First-principles data

Compound; Symmetry; Theory; Bulk modulus B [GPa]
rubidium telluride Rb2Te2; P-62m; r²SCAN+rVV10; 14
V2Co9Al; P4/mmm; DFT-r2SCAN; 197
V3BN; Cmcm; DFT-r2SCAN; 286
palladium copper telluride Pd8Cu2Te; C2/m; DFT-r2SCAN; 164
Ca3Si3O8(OH)2; P-1; DFT-r2SCAN; 82
CsCl-type TmCd; -; revPBE; 56
C10H6BrN3S; P-1; r²SCAN+rVV10; 11
copper tantalum oxide CuTaO3; C2/m; DFT-PBEsol; 53
CaAgAsO4; Cmcm; DFT-r2SCAN; 96
Th3OsSe2; C2/m; DFT-r2SCAN; 74
potassium lanthanum iodide KLaI4; P4/mmm; PET-MAD-S 1.6 (machine-learned potential); 19
V6AlSn intermetallic; Pm-3; DFT-r2SCAN; 121